First-principles data

At the PBE level, B2 YAu in Pm3̄m, cubic shows a unit cell volume (2 atoms) of 46.77 Å³ and a volume per atom of 23.39 Å³.
According to HSE06, Cd₄S₃Te in Cm, monoclinic has a unit cell volume of 444.0 Å³ and a number of formula units Z of 2.
According to r2SCAN+U, TlFeO₂ in R32, rhombohedral has a cell volume V (hexagonal axes) of 387.4 Å³ and a number of formula units Z of 6.
At the r2SCAN level, NdAuSn in P6₃/mmc, hexagonal shows a cell volume (Z = 2) of 153.2 Å³.